DFT results

Within r2SCAN+rVV10 with HSE06 band edges, F-43m CdS(110) on I-42d CdSiAs2(101) is found to have a barrier height for holes going from CdS to CdSiAs₂ of -1.16 eV and a barrier height for electrons going from CdSiAs₂ to CdS of -0.50 eV. Within HSE06, the (001) surface of WRh2 in I41/amd (11.5 Å film) is found to have a theoretical band gap E_g of 0.00 eV. α-Co₂Si(100) on top of monoclinic Y₂SiO₅(201̄) was studied in r2SCAN+rVV10 with HSE06 band edges (remark: this method failed a lab check: a barrier's change between two metals on one substrate), where its φ_Bn equals 2.48 eV and its φ_Bp equals 4.08 eV. Ag₂CdSnSeS₃ (111) in Cm, #8 (top layer Ag, then S, from the bulk band edges) was studied in HSE06, where its surface ionization energy equals 6.19 eV. The (11-1) surface of Sr3Ta2O8 in C2/c (ending in Sr (out of SrO) over O (out of SrO) and O) was studied in r2SCAN, where its theoretical surface electronic gap equals 4.11 eV. A neutral tellurium vacancy defect (Vac_Te) in ordered CdTe₀.₅Se₀.₅ in P3m1, #156 (tellurium chemical potential at its upper limit) was studied in r2SCAN+rVV10, where its total moment difference (final − initial) equals 0.0 Bohr magnetons. Within r2SCAN, ScIrGa in P6̄2m, #189 is found to have an electron occupation of the 4p subshell per gallium atom of 2.3 and an occupied Ga 4p band center relative to the Fermi level of -3.39 eV. Nb₃Mo₃Al₂ in R32, #155 was studied in r2SCAN, where its real part ε_1 of the complex permittivity for 633 nm light equals 2.8 and its imaginary dielectric function ε_2(633 nm) equals 27. La₃NiRh₂In₂Sn in Amm2, #38 was studied in r2SCAN, where its mean La Bader volume equals 22.0 Å^3, its mean Ni Bader volume equals 17.6 Å^3, its mean Rh Bader volume equals 25.0 Å^3, its mean In Bader volume equals 23.3 Å^3 and its mean Sn Bader volume equals 24.5 Å^3. Within r2SCAN+rVV10, C7H5N4Tl in C2/c is found to have a hull distance of 243 meV per atom, an E_coh per atom of 5.05 eV atom⁻¹, a mass per unit volume of 3.05 g/cm3 and a formation energy per atom including spin-orbit coupling of 0.092 eV atom⁻¹. Within r2SCAN+rVV10, C₂₈H₂₄N₆ in P1̄, #2 is found to have a formation energy from the elements of -0.01 eV atom⁻¹. amorphous Fe66P22B12 was studied in r2SCAN (remark: a learned potential made the glass), where its dens. equals 6.78 g/cm3. Within r2SCAN with spin–orbit coupling, holes in LiSi in I41/a (remark: The undoped crystal's own electrons and holes change the coefficient by 10 μV/K or more up to 10¹⁹ per cm³ at 300 K, up to 10²⁰ at 600 K and up to 10²⁰ at 900 K, and the second set's often at heavier doping and lower temperature too. Those values, of which some even have their sign reversed, hang on the gap, and on giving electrons and holes the same relaxation time. r2SCAN usually makes a gap too narrow. HSE06 gives these bands a gap of 0.23 eV) is found to have a maximum PF/τ at 300 K of 9.2 ×10¹⁰ W/(m K² s), a maximum PF/τ at 600 K of 27 ×10¹⁰ W/(m K² s) and a maximum PF/τ at 900 K of 51 ×10¹⁰ W/(m K² s). A neutral hafnium vacancy defect (Vac_Hf) in full-Heusler Ni₂HfSn in Fm3̄m, #225 (hafnium chemical potential at its upper limit) was studied in r2SCAN, where its energy of formation equals 2.24 eV. Y₅CuPb₃ in P6₃/mcm, #193 was studied in r2SCAN, where its density of states at the Fermi level equals 0.67 per eV per atom. LaMgAuIn in F-43m was studied in r2SCAN, where its first-neighbor distance r(La–Au) equals 3.17 Å, its first-neighbor distance r(La–In) equals 3.17 Å and its first-neighbor distance r(Mg–Au) equals 3.17 Å. Within r2SCAN+rVV10, Hf₀.₅₁La₀.₂₉Sc₀.₂O₁.₂₉₈N₀.₃₀₅ glass (remark: a learned potential made the glass) is found to have a dens. of 7.61 g/cm3. Within MACE-MPA-0 (machine-learned potential), YAu₂Sn in Fm3̄m, #225 is found to have a formation energy from the elements of -0.69 eV atom⁻¹. Within r2SCAN+rVV10 and r2SCAN, CaAl2Si2-type BaMg₂As₂ is found to have an electron–LO-phonon coupling constant α_e of 0.949, a polaronic binding energy of a conduction electron of 25 meV, a polaronic electron mass of 0.48 m₀, a dimensionless Fröhlich hole–phonon coupling constant of 0.986, a h⁺ polaron binding energy of 26 meV and a hole polaron effective mass of 0.67 m₀. Within a dielectric-dependent hybrid with spin–orbit coupling, a β-Ga₁.₇₅Al₀.₂₅O₃/β-Ga₀.₅Al₁.₅O₃ heterostructure, strained to β-AlGaO₃ (2̄01) (remark: this method failed a lab check: barrier for holes) is found to have a barrier height for holes going from β-Ga1.75Al0.25O3 to β-Ga0.5Al1.5O3 of 0.386 eV. Ag4Tl4S6TeSe in P1 (+3.6% uniaxial strain along [001]) was studied in PBEsol, where its cell parameter a equals 7.128 Å, its lattice constant b equals 7.158 Å, its unit cell dimension c equals 8.723 Å, its mass per unit volume equals 6.450 g/cm3, its average nearest-neighbor distance equals 2.539 Å and its minimum distance from Se to its nearest neighbors equals 2.627 Å. Within optB86b-vdW, PdSe₂I in Pmma, #51 is found to have a formation energy from the elements of -0.20 eV atom⁻¹. Within r2SCAN, La₂CuAl₂ in C2/m, #12 is found to have a 11 component of the elastic stiffness tensor in Voigt notation of 99.2 GPa, a 12 component of the elastic stiffness tensor in Voigt notation of 31.2 GPa, a 13 component of the elastic stiffness tensor in Voigt notation of 41.9 GPa, a 22 component of the elastic stiffness tensor in Voigt notation of 89.6 GPa, a 23 component of the elastic stiffness tensor in Voigt notation of 25.4 GPa and a 33 component of the elastic stiffness tensor in Voigt notation of 78.1 GPa. Interstitial Sc in BaSc2Te4 in Pnma was studied in r2SCAN+rVV10 with HSE06 band edges (remark: further charges may be stable), where its number of singly occupied orbitals in the +3 charge state equals 0.00, its number of singly occupied orbitals in the +2 charge state equals 1 and its number of singly occupied orbitals in the +1 charge state equals 2.